Within r2SCAN, the (100) SrBe2PAs surface (I4mm) (thickness t = 3.7 Å) is found to have a ⟨d_NN⟩ of 2.299 angstrom and a minimum nearest-neighbour distance of 2.122 angstrom.
Within r2SCAN, the (110) Nb5Cu surface (P4/mmm) (thickness t = 4.7 Å) is found to have a ⟨d_NN⟩ of 2.615 angstrom, a slab thickness between the outermost nuclei of 2.517 angstrom and a minimum nearest-neighbour distance of 2.578 angstrom.
Sc2GeI2 (R-3m) (on the lattice of Sc2GeAt2) was studied in r2SCAN+D3(BJ), where its ⟨d_NN⟩ equals 2.853 angstrom and its average nearest-neighbor distance at the 3-coordinate I site equals 3.009 angstrom.
ZrSeTe (P3m1) (biaxially strained by +2.4% in the (0001) plane, cell otherwise fixed) was studied in r2SCAN+rVV10, where its ⟨d_NN⟩ equals 2.807 angstrom, its d_min(Te–first shell) equals 2.905 angstrom and its longest center-to-vertex distance in the Te coordination polyhedron equals 2.932 angstrom.